Calculated properties

[r2SCAN] Ti2ZnN in Cmcm, neutral N vacancy, N-rich: ΔE_f = 4.46 eV
[r2SCAN] monoclinic Y5Ru2O12 in C2/m, monoclinic, neutral V_O, site 4i at -0.0 0 0.31, O-rich: ΔE_f = 3.68 eV
[r2SCAN] cubic AgCo2S4 in Fd-3m, cubic, neutral V_Ag, Ag-rich: ΔE_f = 1.18 eV
[LDA] trigonal Bi3Te2Se in P-3m1, trigonal, neutral V_Se, 36-atom cell, from the pure elements (remark: doubtful: it includes the strain energy of another functional's geometry): ΔE_f = 2.19 eV
[r2SCAN] ScZnCrO4 in Imma, neutral Zn-on-Cr antisite, 28-atom cell, from the pure elements: ΔE_f = 3.13 eV
[r2SCAN+SOC] cubic Rb2NbCl6 in Fm-3m, cubic, neutral He_i, 36-atom cell, from the pure elements (remark: doubtful: it includes the strain energy of another functional's geometry): ΔE_f = 0.31 eV
[PBEsol] hexagonal Ti3FePd12 in P-6m2, hexagonal, neutral Fe_Ti (site 2 of 2), 48-atom cell, from the pure elements: ΔE_f = 2.62 eV
[r2SCAN] tetragonal Pt2SeS in P-4m2, tetragonal, neutral V_Pt, Pt-rich: ΔE_f = 1.94 eV
[HSE06] trigonal AuCu5Sn4Bi2 in P3m1, trigonal, neutral V_Sn (site 3 of 4), 36-atom cell, from the pure elements (remark: doubtful: it includes the strain energy of another functional's geometry): ΔE_f = 1.27 eV
[r2SCAN] K2PbSi3O9 in P63/m, neutral O vacancy, O-rich: ΔE_f = 4.17 eV
[LDA] trigonal Ga2BP3 in P3m1, trigonal, neutral V_Ga (site 4 of 4), 48-atom cell, from the pure elements (remark: doubtful: it includes the strain energy of another functional's geometry): ΔE_f = 3.32 eV
[OFR2] tetragonal Hf2MnRh in P4/mmm, tetragonal, neutral Mn_Rh, 32-atom cell, from the pure elements (remark: doubtful: it includes the strain energy of another functional's geometry): ΔE_f = 1.94 eV
[PBEsol] MnRh2In in P4/mmm, neutral Rh-on-In antisite, under -1% of biaxial strain in the (001) plane, 32-atom cell, from the pure elements: ΔE_f = 1.66 eV
[r2SCAN] wurtzite-stannite Cu2MgSiS4, neutral V_Mg, Mg-rich: ΔE_f = 3.69 eV
[WC] monoclinic GaAl3As2P2 in Pm, monoclinic, neutral V_As (next to 4 Al), 32-atom cell, from the pure elements (remark: doubtful: it includes the strain energy of another functional's geometry): ΔE_f = 3.80 eV
[r2SCAN] Mg5CdO6 in C2/m, neutral Mg vacancy, site 4h at 0 0.17 0.5, Mg-rich: ΔE_f = 7.99 eV
[LDA] trigonal ZrSn3S7Te in P3m1, trigonal, neutral Te_Sn (site 3 of 3), 36-atom cell, from the pure elements (remark: doubtful: it includes the strain energy of another functional's geometry): ΔE_f = 1.46 eV
[r2SCAN] tetragonal Sr2Pt4GaAl3 in P-4m2, tetragonal, neutral Pt_Al (4-fold site), 30-atom cell, from the pure elements: ΔE_f = 0.70 eV
[r2SCAN] orthorhombic In3Ga5P2Sb6 in Pmm2, orthorhombic, neutral Ga_Sb (site 3 of 6), 32-atom cell, from the pure elements: ΔE_f = 1.12 eV
[PBEsol] tetragonal LaZrGe in I4/mmm, tetragonal, neutral V_Ge, 30-atom cell, from the pure elements: ΔE_f = 3.28 eV
[HSE06] monoclinic Ga4PAs2Sb in Pm, monoclinic, neutral Sb_As (site 1 of 2), 32-atom cell, from the pure elements (remark: doubtful: it includes the strain energy of another functional's geometry): ΔE_f = 0.63 eV
[PBEsol] monoclinic Ti6C5O in C2/m, monoclinic, neutral V_Ti (site 1 of 2), 36-atom cell, from the pure elements: ΔE_f = 7.23 eV
[SevenNet-l3i5+D3(BJ) (machine-learned potential)] triclinic Hf3ZrS2Se6 in P1, triclinic, neutral V_Se (site 4 of 4), 36-atom cell, from the pure elements: ΔE_f = 2.49 eV
[MACE-MPA-0 (machine-learned potential)] Ga2Al2P3As in Cmm2, neutral Al-on-As antisite, 32-atom cell, from the pure elements: ΔE_f = 2.26 eV
[r2SCAN] orthorhombic Si5Ge2Sn3 in Imm2, orthorhombic, neutral V_Ge (next to 4 Sn), 30-atom cell, from the pure elements: ΔE_f = 1.47 eV
[PET-MAD-S 1.6 (machine-learned potential)] tetragonal TaV5Rh2 in P-4m2, tetragonal, neutral Ta_Rh, 32-atom cell, from the pure elements: ΔE_f = 1.65 eV
[HSE06] GaSiS in R-3m, neutral S vacancy, S-rich: ΔE_f = 3.56 eV
[r2SCAN+rVV10] cubic Al4SbAs3 in P-43m, cubic, neutral V_Al, Al-rich: ΔE_f = 3.83 eV
[r2SCAN-L] rhombohedral HgGeF6 in R-3, rhombohedral, neutral Li_i, 32-atom cell, from the pure elements (remark: doubtful: it includes the strain energy of another functional's geometry): ΔE_f = -3.02 eV
[r2SCAN] La2MnRh3Ge4 in P-4m2, neutral Ge vacancy, site 2g at 0 0.5 0.87, Ge-rich: ΔE_f = 2.10 eV
[HSE06] cubic NbMo15 in Pm-3m, cubic, neutral Nb_Mo (site 2 of 4), 32-atom cell, Mo-rich (remark: doubtful: it includes the strain energy of another functional's geometry): ΔE_f = -0.17 eV
[r2SCAN+rVV10] ZnSiSb2 in I-42d, neutral Zn vacancy, Zn-rich: ΔE_f = 1.33 eV